Simulation summary

[PBEsol+DMFT] Mo1 Se1 Te1 (P-3m1): electronic specific heat coefficient = 3.330 mJ/(mol K²)
[r2SCAN+rVV10] Cu1 Pt1 Te4 (P2/m): E_hull = 76 meV/atom, cohesion energy = 3.54 eV atom⁻¹, Fermi-level density of states = 0.53 per eV per atom, bare electronic specific heat coefficient γ = 7.44 mJ/(mol K²), crystallographic density D_x = 8.21 g/cm^3, ΔH_f (incl. SOC) = -0.152 eV atom⁻¹
[r2SCAN+rVV10] Ce2 P3 U1 (P-3m1): E_hull = 10 meV/atom, cohesion energy = 5.80 eV atom⁻¹, Fermi-level density of states = 0.85 per eV per atom, bare electronic specific heat coefficient γ = 12.00 mJ/(mol K²), crystallographic density D_x = 6.89 g/cm^3, ΔH_f (incl. SOC) = -1.583 eV atom⁻¹
[r2SCAN] Cd1 O6 Rb2 Se2 (R-3m): constant-volume heat capacity at 50 K = 79 J/(mol K), constant-volume heat capacity at 100 K = 140 J/(mol K), constant-volume heat capacity at 200 K = 195 J/(mol K), constant-volume heat capacity at 298 K = 223 J/(mol K), constant-volume heat capacity at 600 K = 257 J/(mol K), constant-volume heat capacity at 1000 K = 267 J/(mol K)
[r2SCAN+rVV10] Hg5TeSe4 (P3m1): E_hull = 34 meV/atom, cohesion energy = 1.90 eV atom⁻¹, Fermi-level density of states = 0.03 per eV per atom, bare electronic specific heat coefficient γ = 0.7 mJ/(mol K²), crystallographic density D_x = 7.97 g/cm^3, ΔH_f (incl. SOC) = -0.214 eV atom⁻¹
[r2SCAN] Fe1 Mn4 Rh5 (P4/mmm): E_hull = 6 meV/atom, cohesion energy = 4.87 eV atom⁻¹, Fermi-level density of states = 0.63 per eV per atom, bare electronic specific heat coefficient γ = 14.9 mJ/(mol K²), crystallographic density D_x = 9.51 g/cm^3
[self-consistent phonons (a learned potential corrected by r2SCAN, on DFT's structure as the potential relaxed it when warm)] Sc5ZrN4 (C2/m), temperature: 300: lattice vibrational entropy at T = 300 K (SCPH, ML force field corrected to r2SCAN) = 182 J/(mol K), minimum T with no imaginary phonon modes (SCPH + r²SCAN-corrected MLIP) = 0.0 K, degree of anharmonicity σ at 300 K from SCPH with a machine-learned potential corrected to r2SCAN, neglecting zero-point vibrations = 0.15
[r2SCAN] In1 Ir2 Sr6 (Immm): E_hull = 62 meV/atom, cohesion energy = 3.31 eV atom⁻¹, Fermi-level density of states = 0.39 per eV per atom, bare electronic specific heat coefficient γ = 8.19 mJ/(mol K²), crystallographic density D_x = 5.55 g/cm^3, ΔH_f (incl. SOC) = -0.247 eV atom⁻¹